First-principles data

K2TiH6 (#189) / LDA / average ε_∞: 4.367 / directionally averaged long-wavelength refractive index: 2.090 / refractive index difference n_e − n_o: 0.352
TaNb2In (#123) / r²SCAN / tantalum 5d density of states at the Fermi energy per eV per tantalum atom: 0.40 / niobium 4d density of states at the Fermi energy per eV per niobium atom: 0.66 / indium 5s density of states at the Fermi energy per eV per indium atom: 0.007 / indium 5p density of states at the Fermi energy per eV per indium atom: 0.11
LaYO3 (P3m1), 1 + 1 superlattice / HSE06+BSE (remark: doubtful) / electron–hole binding energy of the lowest direct excitonic state: 0.657 eV / E_opt (first bright exciton): 5.327 eV / 589 nm refractive index with excitonic contributions included: 2.190
ScNbGe, (001)-oriented film, about 7 Å thick (on the ordered crystal's own axes), with La for the outermost Sc / BLYP / workfunction: 2.4 eV
BaSr6Ca (#12) / r²SCAN / quadrupole asymmetry parameter for barium: 0.23 / quadrupole asymmetry parameter for calcium: 0.73
Fd-3m ZnAl2O4(110) on F-43m LiAlSi(110) / r²SCAN+rVV10 with HSE06 band edges / valence-band edge of ZnAl2O4 above that of LiAlSi: -4.24 eV / conduction-band edge of ZnAl2O4 above that of LiAlSi: 1.34 eV
Cu3Au3Al2 (#47) / r²SCAN / mean atoms-in-molecules (AIM) basin volume for Cu: 12.4 Å^3 / mean atoms-in-molecules (AIM) basin volume for Au: 21.4 Å^3 / mean atoms-in-molecules (AIM) basin volume for Al: 7.2 Å^3
Cmcm CaAg(001) on P63/m Si3N4(10-10) / r²SCAN+rVV10 (remark: this method failed a lab check: work of separation) / work of separation per unit area: 2.36 J m-2